DFT-PBE gives rock-salt tungsten monocarbide a unit cell volume of 84.00 Å³ and a number of atoms in the cell of 8.
r2SCAN+rVV10 gives ScClIBr (C2) a unit cell volume of 522.1 Å³, a number of atoms in the cell of 16 and a volume per atom of 32.63 Å³.
DFT (LDA) predicts that Mg2CdSe3 (Cc) has a unit cell volume of 627.9 Å³ and a number of atoms in the cell of 24.
DFT-r2SCAN predicts that FrBiBr6 (R-3) has a unit cell volume (hexagonal axes, 24 atoms) of 898.7 Å³.
DFT-r2SCAN predicts that KBiHf2O6 (P4/mmm) has a unit cell volume of 136.5 Å³ and a number of atoms in the cell of 10.
DFT-PBEsol predicts that TiMoAgAl (Pmmm) has a unit cell volume (Z = 1) of 61.36 Å³.
DFT-r2SCAN predicts that MgNiB4 (Pbam) has a unit cell volume (Z = 4) of 206.6 Å³.
DFT-PBEsol predicts that BeAg2SnS4 (I-4) has a unit cell volume (Z = 2) of 328.9 Å³ and a volume per atom of 20.56 Å³.
DFT-r2SCAN gives cubic Laves phase LuCo2 (Fd-3m) a unit cell volume of 350.9 Å³, a number of formula units Z of 8 and a volume per atom of 14.62 Å³.
PET-MAD-S 1.6+D3(BJ) (machine-learned potential) predicts that CsClF6 (R-3) has a unit cell volume (hexagonal axes) of 396.8 Å³, a number of formula units Z of 3 and a volume per atom of 16.53 Å³.
DFT-PBEsol predicts that CdHgSe2 (Cm) has a unit cell volume (16 atoms) of 456.0 Å³ and a volume per atom of 28.50 Å³.
DFT-PBEsol predicts that LiAgS (P4/nmm) has a unit cell volume (6 atoms) of 92.39 Å³ and a volume per atom of 15.40 Å³.